r²SCAN+rVV10 run on amorphous Si79Al21 oxynitride with 13% N (remark: a learned potential made the glass; the cells have voids; this method failed its lab check; its conductivities tend to be low) finished: Allen-Feldman thermal conductivity at 300 K = 0.969 W/mK, 300 K thermal diffusivity = 0.528 mm²/s
r²SCAN with HSE06 band edges run on Sr3Ge2B6O16 (space group P-1, #2), beryllium at the boron position, lattice site 2i, frac. coords [0.27, 0.74, 0.3] (remark: further charges may be stable) finished: number of singly occupied orbitals in the 0 charge state = 1, number of singly occupied orbitals in the -1 charge state = 0.00
r²SCAN run on Ag2CdSiTeS3 (space group Cm, #8) (remark: signs depend on the cell's orientation) finished: d11 = 0.4 pC/N, d12 = 1.7 pC/N, d13 = -1.8 pC/N, d15 = 16.6 pC/N, d24 = -11.6 pC/N, d26 = -1.7 pC/N
r²SCAN+SOC run on PbSnPo2 (space group R-3m), (11-20) surface, 9.2 Å film (remark: doubtful: it includes the strain energy of another functional's geometry) finished: surface energy = 0.19 J/m²
r²SCAN + SOC run on NbIrGe (space group Pnma, #62), p-type carriers (remark: The undoped crystal's own electrons and holes change the coefficient by 10 μV/K or more up to 10²¹ per cm³ at 300 K, up to 10²¹ at 600 K and up to 10²¹ at 900 K, and the second set's often at heavier doping and lower temperature too. Those values, of which some even have their sign reversed, hang on the overlap, and on giving electrons and holes the same relaxation time) finished: S (600 K, doping 1e+18 cm⁻³) = -1 μV K⁻¹, S (600 K, doping 1e+19 cm⁻³) = -1 μV K⁻¹, S (600 K, doping 1e+20 cm⁻³) = -1 μV K⁻¹, S (600 K, doping 1e+21 cm⁻³) = 4 μV K⁻¹
r²SCAN+U+rVV10 run on MnF4 (space group C2/c) finished: E above hull = 12 meV/atom, density ρ = 3.80 g/cm3
r²SCAN run on V2Mo (space group I4/mmm, #139) finished: mean atomic volume = 13.9 Å^3/atom
r²SCAN run on Ba2In2Sn2P (space group C2/m) finished: G-modulus = 15.7 GPa, Young's modulus E = 40.4 GPa, Poisson's ratio σ = 0.28, density ρ = 5.71 g/cm3, bulk modulus (K) = 30.2 GPa, universal anisotropy = 2.0